Calculated properties

[PBEsol+DMFT] intermetallic Nb₃Co₂Mg₃ (P6̄2m): electronic heat capacity coefficient γ = 20.392 mJ/(mol K²)
[r2SCAN] cerium manganese sulfide Ce₈MnS₁₇ (C2/m): energy above hull = 23 meV/atom, cohesive energy = 5.25 eV/atom, states at Fermi level = 0.48 per eV per atom, unenhanced Sommerfeld coefficient = 29.6 mJ/(mol K²), density = 4.83 g/cm³
[r2SCAN] rubidium sodium lead fluoride Rb₃NaPb₂F₉ (P3̄m1): energy above hull = 60 meV/atom, cohesive energy = 3.80 eV/atom, states at Fermi level = 0.23 per eV per atom, unenhanced Sommerfeld coefficient = 8.0 mJ/(mol K²), density = 5.00 g/cm³, formation energy with spin-orbit coupling = -2.628 eV/atom
[r2SCAN] cesium zinc hydride Cs₂ZnH₄ (Pnma): vibrational entropy (50 K) = 44.1 J/(mol K), vibrational entropy (100 K) = 88.2 J/(mol K), vibrational entropy (200 K) = 146.3 J/(mol K), vibrational entropy (298 K) = 187.6 J/(mol K), vibrational entropy (600 K) = 277.9 J/(mol K), vibrational entropy (1000 K) = 356.3 J/(mol K)
[r2SCAN+rVV10] rubidium americium telluride RbAmTe₂ (P6₃/mmc): energy above hull = 4 meV/atom, cohesive energy = 3.54 eV/atom, states at Fermi level = 0.75 per eV per atom, unenhanced Sommerfeld coefficient = 7.04 mJ/(mol K²), density = 6.28 g/cm³, formation energy with spin-orbit coupling = -1.441 eV/atom
[PBEsol+DMFT] intermetallic SrRh₃Zn₂ (P6/mmm): electronic heat capacity coefficient γ = 13.872 mJ/(mol K²)
[r2SCAN] magnesium niobium oxide Mg₃Nb₆O₁₁ (P3̄m1): vibrational entropy (50 K) = 10 J/(mol K), vibrational entropy (100 K) = 52 J/(mol K), vibrational entropy (200 K) = 190 J/(mol K), vibrational entropy (298 K) = 324 J/(mol K), vibrational entropy (600 K) = 624 J/(mol K), vibrational entropy (1000 K) = 868 J/(mol K)
[r2SCAN] intermetallic Ti₂MnAu (P4/mmm): energy above hull = 48 meV/atom, cohesive energy = 4.31 eV/atom, states at Fermi level = 0.60 per eV per atom, unenhanced Sommerfeld coefficient = 5.64 mJ/(mol K²), density = 8.89 g/cm³, formation energy with spin-orbit coupling = -0.320 eV/atom
[r2SCAN] intermetallic Mg₃AgAu₅ (P6₃/mcm): energy above hull = 25 meV/atom, cohesive energy = 3.22 eV/atom, states at Fermi level = 0.31 per eV per atom, unenhanced Sommerfeld coefficient = 6.57 mJ/(mol K²), density = 12.29 g/cm³, formation energy with spin-orbit coupling = -0.432 eV/atom
[PBEsol] Ga₃NP₂ (Imm2): lowest optical phonon at the zone centre (negative if imaginary) = 103.0 cm⁻¹, mean linear thermal expansion coefficient at 300 K = 5.447 10⁻⁶/K, mean Grüneisen parameter at 300 K = 0.830, heat capacity at constant pressure at 300 K = 125.70 J/(mol K), entropy at 298.15 K = 141.54 J/(mol K)
[r2SCAN] intermetallic Ca₂In₂Ga (C2/m): energy above hull = 39 meV/atom, cohesive energy = 2.91 eV/atom, states at Fermi level = 0.28 per eV per atom, unenhanced Sommerfeld coefficient = 3.35 mJ/(mol K²), density = 4.70 g/cm³
[r2SCAN] intermetallic Co₄Al₁₃ (C2/m): energy above hull = 49 meV/atom, cohesive energy = 4.16 eV/atom, states at Fermi level = 0.22 per eV per atom, unenhanced Sommerfeld coefficient = 8.8 mJ/(mol K²), density = 4.11 g/cm³ [experimental value: Co4Al13 (orthorhombic, Pmn21): density 3.966 g/cm³ (single crystal, X-ray)]